PBEsol gives Cu3 Si1 Y2 [R-3m, no. 166] a conventional cell volume (hexagonal axes) of 293.2 Å³, a number of formula units Z of 3 and a volume per atom of 16.29 Å³.

r²SCAN predicts that O5 P1 Ta1 [Pnma, no. 62] has a conventional cell volume of 408.5 Å³ and a number of atoms in the cell of 28.